First-principles data

r²SCAN predicts that Sr3Fe2O8 (C2/m) has a nearest neighbours (Fe–O) of 1.69 Å and a nearest neighbours (Sr–O) of 2.42 Å.
r²SCAN gives HfZrTi (P6_3/mmc) a nearest neighbours (Zr–Ti) of 2.81 Å and a nearest neighbours (Hf–Hf) of 3.05 Å.
r²SCAN+rVV10 predicts that LiAgIn2I4 (P2/m) has a nearest neighbours (Li–I) of 3.03 Å, a nearest neighbours (Ag–I) of 3.05 Å and a nearest neighbours (In–I) of 3.42 Å.
r²SCAN gives Sr4In3Ge (Pmm2) a nearest neighbours (In–Ge) of 2.89 Å, a nearest neighbours (In–In) of 2.96 Å, a nearest neighbours (Sr–Ge) of 3.39 Å and a nearest neighbours (Sr–In) of 3.42 Å.
r²SCAN predicts that LaIrZn2 (Cmcm) has a nearest neighbours (Ir–Zn) of 2.62 Å and a nearest neighbours (La–Ir) of 2.76 Å.
r²SCAN+rVV10 predicts that C6H5NO7PbS (P-1) has a nearest neighbours (Pb–O) of 2.44 Å.
r²SCAN predicts that Sc2CoPt (Fm-3m) has a nearest neighbours (Sc–Co) of 2.80 Å and a nearest neighbours (Sc–Pt) of 2.80 Å.
r²SCAN gives Sc6RhPd2 (Immm) a nearest neighbours (Pd–Pd) of 2.56 Å, a nearest neighbours (Sc–Pd) of 2.62 Å and a nearest neighbours (Sc–Rh) of 2.73 Å.
r²SCAN+rVV10 gives SrGeSe2 (Pmn2_1) a nearest neighbours (Ge–Se) of 2.66 Å and a nearest neighbours (Sr–Se) of 3.02 Å.
r²SCAN+rVV10 predicts that In4I3Cl2 (C2/m) has a nearest neighbours (In–Cl) of 2.74 Å and a nearest neighbours (In–I) of 3.20 Å.
r²SCAN gives ScHf2Pd9 (P4/mmm) a nearest neighbours (Hf–Pd) of 2.77 Å, a nearest neighbours (Pd–Pd) of 2.80 Å and a nearest neighbours (Sc–Pd) of 2.81 Å.
r²SCAN gives SrMg2MoN4 (Pmn2_1) a nearest neighbours (Mo–N) of 1.85 Å, a nearest neighbours (Mg–N) of 2.08 Å and a nearest neighbours (Sr–N) of 2.47 Å.